First-principles data

formula  space group  system  functional  remark  result
CaLaGa3S7  P21  -  r²SCAN  signs depend on the cell's orientation  electrons' part of the Pockels coefficient (r63) 0.25 pm/V; electrons' part of the Pockels coefficient (r52) 0.25 pm/V; electrons' part of the Pockels coefficient (r32) -0.34 pm/V; electrons' part of the Pockels coefficient (r43) -0.34 pm/V; electrons' part of the Pockels coefficient (r12) 0.06 pm/V; electrons' part of the Pockels coefficient (r22) 0.45 pm/V
HgGa4Sb4Te  R3m  Te on Sb's site, site 3a at 0 0 0.05, in the growth that favours it most  r2SCAN+rVV10 with HSE06 band edges  -  formation energy with Fermi level at valence band top (charge +1) 0.07 eV; formation energy with Fermi level at valence band top (charge 0) 0.64 eV; formation energy with Fermi level at valence band top (charge -1) 1.95 eV
Ga1 Pt2 Sn1  P-6m2  -  r²SCAN  -  absorption of a small sphere in water (400 to 700 nm) 17 μm²/μm³; absorption of a small sphere in water (700 to 1350 nm) 8.1 μm²/μm³
Co1 Mg1  Fd-3m  neutral N in an interstitial position, 24-atom host supercell, Mg-rich regime  SevenNet-0 (machine-learned potential)  -  formation energy -0.92 eV